BaSrAl4S4Se4 (space group C222, No. 21), external pressure of 6 GPa by HSE06 hybrid DFT → calculated minimum direct energy gap 4.290 eV
Al2B3N5 (space group I-4m2, No. 119), (100) plane strained biaxially by +1% by HSE06 hybrid DFT → calculated minimum direct energy gap 4.591 eV, strain energy Es 3.466 meV/atom, mean in-plane normal stress in the tension-positive convention 7.608 GPa
As2S2Se (space group R-3m), +1.5% biaxial strain in the (0001) plane by Hartree-Fock → calculated minimum direct energy gap 6.143 eV
CdHgZn5Se7 (space group R3m, No. 160) by HSE06 hybrid DFT → calculated minimum direct energy gap 1.252 eV, directional harmonic mean hole mass ⟨1/mh*⟩⁻¹ 0.374 m_e
CsScGeBr6 (space group P312, No. 149), external pressure of 2 GPa by TASK → calculated minimum direct energy gap 3.106 eV
ZrRuAl2 (space group F-43m, No. 216) by MN12-SX → calculated minimum direct energy gap 0.679 eV
Bi3AsSe3Te3 (space group R3m, No. 160) by BEEF-vdW → calculated minimum direct energy gap 0.558 eV
RbLi2BiBr3Cl3 (space group P1) by GW (G0W0@r2SCAN) → calculated minimum direct energy gap 5.790 eV